{"formula": "AsSb", "sg": "No. 160", "xc": "PBE+D3+SOC", "unit cell volume (hexagonal axes) [Å³]": 155.5, "number of formula units Z": 3}